{"compound": "lutetium carbodiimide (Lu₂(CN₂)₃)", "space_group": "R-3c", "system": "temp. 300 K", "method": "r²SCAN", "50% quantile of the κL-weighted phonon frequency distribution for a 100 nm grain size [cm^-1]": 66}
{"compound": "NiHfAsO₆", "space_group": "P4₂nm", "method": "r2SCAN+U", "EFG Vzz (Ni) [×10²¹ V/m²]": 6.42, "(Vxx − Vyy)/Vzz at the Ni site": 0.71, "Ni NQCC (absolute value) [MHz]": 25.1, "highest-frequency Ni NQR line [MHz]": 13.6, "EFG Vzz (Hf) [×10²¹ V/m²]": -17.3, "(Vxx − Vyy)/Vzz at the Hf site": 0.12}
{"compound": "Sr6ZnAl", "space_group": "Cmmm", "method": "r²SCAN", "density of states within about 0.2 eV of the Fermi energy [states/eV per atom]": 0.825}
{"compound": "Cu₂InGa₄", "space_group": "C2/m", "method": "r²SCAN", "calculated VBM–CBM gap [eV]": 0.0}
{"compound": "Ru3Al2Si3", "space_group": "P-1", "method": "r2SCAN shifted to the HSE06 gap", "calculated absorption edge offset above Eg [eV]": 0.02, "photon energy hν at the 10 per micron onset of direct absorption [eV]": 1.31, "direct absorption coefficient at 589 nm [per μm]": 34, "ideal solar cell efficiency η (thickness L = 0.5 μm, direct absorption) [%]": 18.3}
{"compound": "Pt₂Al₃", "space_group": "I4/mmm", "system": "in the unit cell of Ru₂Al₃", "method": "r²SCAN", "min. optical phonon freq. at Γ (imag. as negative) [cm^-1]": 80.75}
{"compound": "LuCo₂Tl", "space_group": "Pmma", "system": "double counting: fixed, kelvin: 600", "method": "PBEsol+DMFT at 600 K with a fixed double counting, paramagnetic", "Eg (DMFT, paramagnetic) [eV]": 0.0, "mass enhancement m*/m from DFT+DMFT": 2.03, "linear specific-heat coefficient γ (DMFT, per f.u.) [mJ/(mol K²)]": 35.5, "max. long-lived local moment mz (DMFT, PM phase) [μ_B]": 0.78, "maximum DMFT instantaneous local moment √⟨m_z²⟩ [μ_B]": 1.57}
{"compound": "Mg₄In₅Sn", "space_group": "P4/mmm", "method": "r²SCAN", "DOS at EF with SOC [per eV per atom]": 0.43}
{"compound": "Cs4CdNi3F12", "space_group": "R-3m", "method": "r2SCAN+U", "ΔE_hull [meV/atom]": 0.0, "ρ_calc [g/cm^3]": 5.21}
{"compound": "Ba₂BN₂H", "space_group": "Pnma", "method": "r²SCAN", "electron band mass [m₀]": 0.99}
{"compound": "Nb₁₁Cr", "space_group": "Cmmm", "method": "GGA-PBEsol", "min. optical phonon freq. at Γ (imag. as negative) [cm^-1]": 103.9}
{"compound": "FrCoBr₃", "space_group": "P6₃/mmc", "method": "r2SCAN+U+rVV10", "electron band mass [m₀]": 25.00}
{"compound": "CrTa₂O₅N", "space_group": "P1", "method": "r2SCAN+U shifted to the HSE06 gap", "n (λ = 589 nm, E at 33° to b)": 2.37, "index of refraction at 589 nm along a principal axis tilted 33° from a": 2.42, "refractive index n for 589 nm light polarised at 15° to the c axis": 2.61}
{"compound": "ScHfAu4", "space_group": "C2/m", "method": "r²SCAN", "K0 [GPa]": 152}
{"compound": "CrP₂O₇", "space_group": "C2/c", "method": "r2SCAN+U", "EFG Vzz (Cr) [×10²¹ V/m²]": -8.65, "(Vxx − Vyy)/Vzz at the Cr site": 0.44, "Cr NQCC (absolute value) [MHz]": 31.4, "highest-frequency Cr NQR line [MHz]": 16.2}
{"compound": "Ag₂NaInBr₄", "space_group": "P2/m", "system": "in the unit cell of K₂NaInBr₄", "method": "GGA-PBEsol", "remark": "without LO-TO splitting", "highest optical phonon frequency at Γ [cm^-1]": 133}